Ga2NAs [P3m1, #156] | GGA-PBEsol | lowest optical phonon at the zone centre (negative if imaginary) 46.03 cm⁻¹
calcium magnesium hydride (CaMg2H6) [P4/mmm, #123] | DFT-LDA | lowest optical phonon at the zone centre (negative if imaginary) 168.0 cm⁻¹ | mean electronic relative permittivity 4.150 | long-wavelength refractive index (mean over directions) 2.037 | birefringence (extraordinary less ordinary index) -0.164